DFT results

At the SOGGA11 level, SrMgIn2 (Fm-3m) shows a formation energy of -0.27 eV per atom. According to DFT (r2SCAN), the (1 0 0) facet of tetragonal RuGa₃ (P4₂/mnm) (terminated by a half-occupied layer of Ga, with RuGa₂ beneath) has an outer atoms move out from slab middle (Ga) of -0.12 Å. At the CAM-B3LYP level, orthorhombic ordered BaSe₀.₂₅Te₀.₇₅ (Cmmm) shows a lowest optical phonon at the zone centre (negative if imaginary) of 46.99 cm⁻¹. At the r2SCAN+DMFT at 600 K with a fixed double counting level, Ti8C3N4 (C2/m) shows a magnetic ions' share of the states at the poorer edge of the gap by DMFT, taken as 0 if there is no gap or a wide band sets it of 0.00 %. According to DFT (r2SCAN), monoclinic Zr₃Ga₇ (C2/m) has a bulk modulus of 107 GPa. At the optPBE-vdW level, tetragonal ordered AlP₀.₅As₀.₅ (P-4m2) (-2.4% [001] uniaxial strain) shows an energy relative to the unstrained cell of 3.137 meV/atom and a uniaxial stress, positive in tension of -1.811 GPa. At the r2SCAN, against HSE06's band edges level, the silver interstitial in β-Si₃N₄ shows a defect's donor level, below the conduction-band bottom of 1.31 eV, a defect's acceptor level, above the valence-band top of 4.65 eV and a defect's deepest level, from the nearer band edge of 1.31 eV. According to r2SCAN+rVV10, monoclinic Cs₃Sb₂ (C2/c) has a net magnetic moment of 0.20 μB per atom. At the DFT (r2SCAN) level, monoclinic AuBO₂ (Cc) shows a static dielectric constant of 5.3. According to r2SCAN, for the best-conducting or the mean polarisation, hexagonal ZrCoSn (P-62m) (remark: above a zero of ε1 at 0.43 eV that is too damped to count) has an energy of the lowest plasmon for the best-conducting or the mean polarisation of 16.44 eV. At the r2SCAN with HSE06 band edges level, a substitutional aluminum impurity at the silicon site in tetragonal ordered ZnGe₀.₅Si₀.₅N₂ (I-4) (μi fixed by the host's decomposition phases) shows a formation energy with Fermi level at valence band top (charge +1) of 2.44 eV, a formation energy with Fermi level at valence band top (charge 0) of 2.44 eV and a formation energy with Fermi level at valence band top (charge -1) of 3.06 eV. At the DFT (PBEsol) level, rhombohedral ordered LiCdP₀.₅Sb₀.₅ (R3m) shows a lowest optical phonon at the zone centre (negative if imaginary) of 47.48 cm⁻¹. According to DFT (LDA), cubic CoIn (Pm-3m) has an elastic Debye temperature of 326.7 K. According to r2SCAN+U+rVV10, monoclinic Ni(NO₃)₂·2H₂O (P2₁/c) has an elastic constant (C46) of -2.4 GPa. At the DFT (r2SCAN) level, tetragonal Y₂MgCoC (P4/mmm) shows a colour CIELAB (L*) of 75, a colour CIELAB (a*) of 1, a colour CIELAB (b*) of -2 and a colour CIELAB (C*) of 2. At the DFT (r2SCAN) level, orthorhombic Ni₂Cu₂Zn₇ (Imm2) shows a width of hyperbolic range of 0.00 eV and a mean interband ε2 from 800 to 2500 nm of 35. According to r2SCAN+rVV10, RuV2Te6 (C2/c) has a formation energy of -0.30 eV per atom. According to DFT (r2SCAN), orthorhombic W₂NbSi₆ (Fmmm) has a density of 8.421 g/cm³, a mean distance to the nearest neighbour of 2.620 Å, a lattice constant a of 4.569 Å, a lattice constant b of 7.920 Å, a lattice constant c of 13.71 Å and a mean distance from the Nb site to its 10 nearest neighbours of 2.642 Å. At the r2SCAN shifted to the HSE06 gap level, RuOsSb4 (P2/m) shows a calculated onset above band gap of 0.63 eV, an onset of direct absorption at 10 per μm of 1.55 eV, a direct absorption at 589 nm of 16 per μm and an efficiency of an ideal solar cell 0.5 μm thick by direct absorption of 10.9 %. At the r2SCAN+rVV10 level, orthorhombic TlHgCl₃ (Pnma) (remark: without LO-TO splitting) shows a highest zone-center phonon frequency of 285 cm⁻¹. At the hybrid DFT (HSE06) level, orthorhombic Y₇AsS₅ (Cmcm) shows a calculated band gap of 0.00 eV. At the HSE06+D3 level, monoclinic Se₂S (C2) ((010)-plane biaxial strain: +1%) (remark: without LO-TO splitting) shows a highest zone-center phonon frequency of 368 cm⁻¹. According to r2SCAN+rVV10 with HSE06 band edges, a vacancy on the sulfur sublattice in rhombohedral Bi₂Se₂S (R3m) (in the growth environment that most promotes this defect) (remark: further charges may be stable) has a formation energy with Fermi level at valence band top (charge +2) of -0.85 eV, a formation energy with Fermi level at valence band top (charge +1) of 0.15 eV and a formation energy with Fermi level at valence band top (charge 0) of 0.94 eV. At the DFT (r2SCAN) level, trigonal Nb₃VC₂P₂ (P3m1) shows a volume of 13.0 Å³ per atom.